DFT (PBEsol) predicts that In2PdEu [Cmcm] has a 300 K current-weighted mean free path of conduction electrons of 9.0 nm and a current polarization (j_maj − j_min)/(j_maj + j_min) of -15 %.